First-principles data

With r²SCAN+U, we obtain for monoclinic La<sub>4</sub>Ti<sub>5</sub>Si<sub>4</sub>O<sub>22</sub> (space group C2/m, no. 12) a B<sub>0</sub> of 156 GPa. With r²SCAN with spin–orbit coupling, we obtain for holes in the valence band of tetragonal Li<sub>2</sub>AgSn<sub>2</sub> (space group I4<sub>1</sub>/amd, no. 141) (remark: The undoped crystal's own electrons and holes change the coefficient by 10 μV/K or more up to 10²¹ per cm³ at 300 K, up to 10²¹ at 600 K and up to 10²¹ at 900 K, and the second set's often at heavier doping and lower temperature too. Those values hang on the overlap, and on giving electrons and holes the same relaxation time. r2SCAN can close a real gap) a thermoelectric power (TEP) at 900 K with doping of 1e+18 per cubic centimetre of 14 μV/K, a thermoelectric power (TEP) at 900 K with doping of 1e+19 per cubic centimetre of 14 μV/K, a thermoelectric power (TEP) at 900 K with doping of 1e+20 per cubic centimetre of 14 μV/K and a thermoelectric power (TEP) at 900 K with doping of 1e+21 per cubic centimetre of 13 μV/K.